DFT results

formula; symmetry; method; result
cubic AlTi3Ge; Pm-3m; PBEsol; "volume of the conventional unit cell 98.90 Å³; number of atoms in the cell 5; volume per atom 19.78 Å³"
tetragonal Fe5BPb2; I4/mcm; PET-OMat-S (machine-learned potential); volume of the conventional unit cell (Z = 4) 477.1 Å³
BaSr3Pd; I4mm; r2SCAN; volume of the conventional unit cell (Z = 2) 479.3 Å³
triclinic Bi6Sn4AuAg; P1; r2SCAN; "volume of the conventional unit cell 448.1 Å³; number of formula units Z 1; volume per atom 37.34 Å³"
Ni5Al2Ge; I4/mmm; r2SCAN; volume of the conventional unit cell (Z = 2) 182.4 Å³
orthorhombic ordered Sc0.5In0.25Al0.25N; Cmmm; PBEsol; "volume of the conventional unit cell 173.1 Å³; number of atoms in the cell 16; volume per atom 10.82 Å³"
trigonal AlGeSe3; P-31m; r2SCAN+rVV10; "volume of the conventional unit cell 234.7 Å³; number of formula units Z 2"
triclinic TaRuO5; P-1; r2SCAN+rVV10; volume of the conventional unit cell (Z = 8) 623.3 Å³
ReSi; P213; PBEsol; volume of the conventional unit cell (8 atoms) 107.7 Å³
trigonal Mn2NiTl3F9; P-3m1; r2SCAN+U; "volume of the conventional unit cell 220.2 Å³; number of atoms in the cell 15"
YFe2Ga2C; P4/mmm; LDA; "volume of the conventional unit cell (6 atoms) 77.25 Å³; volume per atom 12.88 Å³"
tetragonal CdGeN2; I-42d; HSE06; volume of the conventional unit cell (16 atoms) 207.9 Å³
Ti4CN3; Cmmm; r2SCAN; volume of the conventional unit cell (Z = 2) 154.1 Å³
monoclinic ordered AgGaS0.5Te1.5; C2; HISS+SOC; "volume of the conventional unit cell 447.6 Å³; number of atoms in the cell 16"
monoclinic Lu3NaO5; C2/m; r2SCAN; "volume of the conventional unit cell 511.2 Å³; number of formula units Z 4"
tetragonal AlGa2InAs4; I-4; LDA; "volume of the conventional unit cell 375.4 Å³; number of formula units Z 2"